Nb$_2$AlSiAs$_2$ (P$\bar{4}$m2, #115), spin-orbit: if heavy | r²SCAN | phonon-limited resistivity at 300 K along the best direction in r2SCAN, with any correction for spin-orbit coupling 25.99 μΩ cm | ratio of the highest to the lowest resistivity by direction in r2SCAN, with any correction for spin-orbit coupling 1.92 | phonon-limited resistivity at 77 K by Ziman's formula in r2SCAN, with any correction for spin-orbit coupling 3.85 μΩ cm | rise of the phonon-limited resistivity with temperature at 300 K in r2SCAN, with any correction for spin-orbit coupling 0.380 % per K | Drude lifetime of the electrons at 300 K in r2SCAN, with any correction for spin-orbit coupling 12.9 fs | plasma energy in r2SCAN, with any correction for spin-orbit coupling 3.51 eV
Mg$_3$GaN (Pm$\bar{3}$m, #221), spin-orbit: if heavy | r²SCAN | phonon-limited resistivity at 300 K along the best direction in r2SCAN, with any correction for spin-orbit coupling 13.40 μΩ cm | ratio of the highest to the lowest resistivity by direction in r2SCAN, with any correction for spin-orbit coupling 1.00 | phonon-limited resistivity at 77 K by Ziman's formula in r2SCAN, with any correction for spin-orbit coupling 1.64 μΩ cm | rise of the phonon-limited resistivity with temperature at 300 K in r2SCAN, with any correction for spin-orbit coupling 0.396 % per K | Drude lifetime of the electrons at 300 K in r2SCAN, with any correction for spin-orbit coupling 14.6 fs | plasma energy in r2SCAN, with any correction for spin-orbit coupling 5.01 eV
MgSc$_2$ZrN$_4$ (P4/mmm, #123), spin-orbit: if heavy | r²SCAN | phonon-limited resistivity at 300 K along the best direction in r2SCAN, with any correction for spin-orbit coupling 86.44 μΩ cm | ratio of the highest to the lowest resistivity by direction in r2SCAN, with any correction for spin-orbit coupling 7.16 | phonon-limited resistivity at 77 K by Ziman's formula in r2SCAN, with any correction for spin-orbit coupling 6.43 μΩ cm | rise of the phonon-limited resistivity with temperature at 300 K 0.498 % per K | Drude lifetime of the electrons at 300 K in r2SCAN, with any correction for spin-orbit coupling 14.3 fs | plasma energy in r2SCAN, with any correction for spin-orbit coupling 1.68 eV
Sr$_6$CaY$_2$O$_9$ (P$\bar{3}$1m, #162), spin-orbit: if heavy | r²SCAN | phonon-limited resistivity at 300 K along the best direction in r2SCAN, with any correction for spin-orbit coupling 27.89 μΩ cm | ratio of the highest to the lowest resistivity by direction in r2SCAN, with any correction for spin-orbit coupling 1.44 | phonon-limited resistivity at 77 K by Ziman's formula in r2SCAN, with any correction for spin-orbit coupling 2.32 μΩ cm | rise of the phonon-limited resistivity with temperature at 300 K 0.420 % per K | Drude lifetime of the electrons at 300 K in r2SCAN, with any correction for spin-orbit coupling 13.1 fs | plasma energy in r2SCAN, with any correction for spin-orbit coupling 3.46 eV
Zr$_3$SiC$_2$ (P6$_3$/mmc, #194) | r²SCAN | phonon-limited resistivity at 300 K along the best direction in r2SCAN, with any correction for spin-orbit coupling 29.75 μΩ cm
CaNi$_2$Al (P6$_3$/mmc, #194) | r²SCAN | phonon-limited resistivity at 300 K along the best direction in r2SCAN, with any correction for spin-orbit coupling 8.10 μΩ cm